First-principles data

Calculations on Al(OH)2Cl·2H2O (C2/c) with r2SCAN+rVV10 yield an average Bader volume of Al of 3.1 Å^3, an average Bader volume of O of 16.3 Å^3, an average Bader volume of H of 2.1 Å^3 and an average Bader volume of Cl of 34.4 Å^3.

With r2SCAN, we obtain for Fe3Ir (R-3m) an average Bader volume of Fe of 11.1 Å^3 and an average Bader volume of Ir of 17.9 Å^3.